Within MACE-MPA-0 (machine-learned potential), Si₄Sn (Cm) is found to have a volume of the unit cell (20 atoms) of 465.6 Å³ and a volume per atom of 23.28 Å³.